Computed values

At the DFT (r2SCAN) level, CaPt2Cu3 [P6/mmm] shows a N(EF) including spin-orbit coupling of 0.37 per eV per atom and a binding energy per atom relative to free atoms (SOC included) of 4.43 eV/atom.
At the r2SCAN+rVV10 level, AgVTe4 [C2/m] shows a N(EF) including spin-orbit coupling of 0.24 per eV per atom.
At the DFT (r2SCAN) level, Pt7Ag5 [Pmm2] shows a N(EF) including spin-orbit coupling of 0.71 per eV per atom.
At the DFT (r2SCAN) level, AgAu6Sn8 [R-3] shows a N(EF) including spin-orbit coupling of 0.35 per eV per atom.
At the DFT (r2SCAN) level, PtIn2 [C2/m] shows a N(EF) including spin-orbit coupling of 0.33 per eV per atom.
At the r2SCAN+rVV10 level, Hf2TiSe6 [C2/m] shows a N(EF) including spin-orbit coupling of 0.016 per eV per atom.
At the r2SCAN+rVV10 level, Ge2Te3 [R-3m] shows a N(EF) including spin-orbit coupling of 0.53 per eV per atom.
At the DFT (r2SCAN) level, TiWMn [Cmcm] shows a N(EF) including spin-orbit coupling of 0.40 per eV per atom and a binding energy per atom relative to free atoms (SOC included) of 5.19 eV/atom.
At the r2SCAN+rVV10 level, Cu2Te2Se5 [C2/m] shows a N(EF) including spin-orbit coupling of 0.19 per eV per atom.
At the r2SCAN+rVV10 level, La6P2TeSe3 [C2/m] shows a N(EF) including spin-orbit coupling of 0.39 per eV per atom.